GaSiO3 (P4_32_12, no. 96) | r2SCAN | density 3.14 g/cm³ | energy above competing phases 173 meV/atom | cohesive energy 5.55 eV/atom
TiWC2 (R-3m, no. 166) | r2SCAN | density 10.42 g/cm³ | energy above competing phases 110 meV/atom | cohesive energy 7.47 eV/atom | states at Fermi level 0.29 per eV per atom
polycarbon monofluoride (CF) (P6_3mc, no. 186) | r²SCAN+rVV10 | density 3.22 g/cm³ | energy above competing phases 310 meV/atom | cohesive energy 5.24 eV/atom [experiment: CF (phase not stated): density 2.7 g/cm³]
KScGe2O6 (C2/c, no. 15) | r2SCAN | density 4.10 g/cm³ | energy above competing phases -17 meV/atom | cohesive energy 5.40 eV/atom
MgZnCl4 (P2/m) | r2SCAN | density 2.82 g/cm³ | energy above competing phases 21 meV/atom | cohesive energy 3.15 eV/atom
HfTiN2I2 (P2/c, no. 13) | rev-vdW-DF2 | density 6.28 g/cm³ | energy above competing phases 33 meV/atom
ScPd6Si4 (P-6m2, no. 187) | LDA | density 8.37 g/cm³ | energy above competing phases -9 meV/atom | states at Fermi level 0.39 per eV per atom
amorphous In92Si8 oxide | r²SCAN+rVV10 (remark: a learned potential made the glass) | density 6.53 g/cm³
La2PtAu (Pmc2_1, no. 26) | r2SCAN | density 10.55 g/cm³ | mean distance to the nearest neighbour 3.053 Å | lattice constant a 4.759 Å | lattice constant b 5.871 Å | lattice constant c 7.544 Å | mean distance from the Au site to its 9 nearest neighbours 3.143 Å
Ta7B2 (Pmmn, no. 59) | r2SCAN | density 15.83 g/cm³ | energy above competing phases 26 meV/atom | cohesive energy 7.95 eV/atom | states at Fermi level 0.74 per eV per atom
MgInN (P222_1, no. 17) | r2SCAN | density 4.67 g/cm³ | energy above competing phases 309 meV/atom | cohesive energy 3.19 eV/atom | states at Fermi level 0.22 per eV per atom
Ba3PbCl4F4 (P4mm, no. 99) | r2SCAN | density 5.10 g/cm³ | energy above competing phases 5 meV/atom | cohesive energy 4.68 eV/atom